DFT results

monoclinic Sc$_4$Pt$_2$Zn$_5$ in P2/m, No. 10
functional: r²SCAN
bulk modulus K: 84 GPa

CrMnB3 in Cmcm
functional: r²SCAN
enthalpy of formation: -0.40 eV/atom